First-principles data

Within DFT (PBEsol), PtMnSe2 (P-3m1) is found to have a total spin moment per formula unit of 0.00 μB.
Within HSE06 hybrid DFT, Sn2NiU (P4/nmm) (remark: not the ground state) is found to have a total spin moment per formula unit of 2.16 μB.
Ag4Y6CeLa (I4/mmm) was studied in DFT (PBEsol) (remark: another spin order may be lower), where its total spin moment per formula unit equals 1.20 μB.
Within r2SCAN meta-GGA, Th2PNF2 (P4/nmm) is found to have a total spin moment per formula unit of 0.00 μB.
Within DFT (PBEsol), NaScTe (I4/mmm) (remark: the magnetic order is undecided) is found to have a total spin moment per formula unit of 0.00 μB.
Within DFT (PBE), MnSr2TeO6 (I4/m) (remark: other calculations of this phase find no net moment) is found to have a total spin moment per formula unit of 5.0 μB.
CoCrO4H2 (Pmc2_1) was studied in r2SCAN meta-GGA, where its total spin moment per formula unit equals 0.00 μB.
Within HSEsol, HgMnRbCsF6 (P4_2/mmc) (remark: another spin order may be lower) is found to have a total spin moment per formula unit of 5.00 μB.
CoW6Ta (P4/mmm) was studied in v2-sregTM (remark: another spin order may be lower), where its total spin moment per formula unit equals 1.98 μB.
Eu2NBr (R-3m) was studied in r2SCAN meta-GGA (remark: the magnetic order is undecided), where its total spin moment per formula unit equals 14.0 μB.
BaAg2PbS3 (P21/m) was studied in HSE06 hybrid DFT, where its total spin moment per formula unit equals 0.00 μB.
CdSiN2 (Pna2_1) was studied in r2SCAN meta-GGA, where its total spin moment per formula unit equals 0.00 μB.
Within HSE06 hybrid DFT, beta-Sr2SiO4 (P21/c) is found to have a total spin moment per formula unit of 0.00 μB.
Mg2BN2Cl (P-6m2) was studied in r²SCAN+rVV10, where its total spin moment per formula unit equals 0.00 μB.
Within LDA+U, PbCuCe (P6_3/mmc) (remark: other calculations of this phase find no net moment) is found to have a total spin moment per formula unit of 0.88 μB.
CrP4 (C2/c) was studied in AM05, where its total spin moment per formula unit equals 0.00 μB.
V6Ti7 (R-3m) was studied in r2SCAN meta-GGA, where its total spin moment per formula unit equals 4.26 μB.
Within DFT (PBEsol), AlPtCuRu (F-43m) (remark: doubtful; another spin order may be lower) is found to have a total spin moment per formula unit of 0.67 μB.
CuGdO3 (R-3c) was studied in r²SCAN+U, where its total spin moment per formula unit equals 0.00 μB.
Cu4NbIn (F-43m) was studied in optB88-vdW (remark: doubtful: a missing or small moment may come from starting with too little spin, or none), where its total spin moment per formula unit equals 0.00 μB.
CuGeO3 (Pnma) was studied in r²SCANh, where its total spin moment per formula unit equals 0.00 μB.
Within r2SCAN meta-GGA, Ca2GaSi (Amm2) is found to have a total spin moment per formula unit of 0.00 μB.
CaCo2Ga (R-3m) was studied in r2SCAN meta-GGA, where its total spin moment per formula unit equals 0.00 μB.
Within DFT (PBE), half-Heusler BiPtGd (remark: other calculations of this phase find no net moment) is found to have a total spin moment per formula unit of 7.00 μB.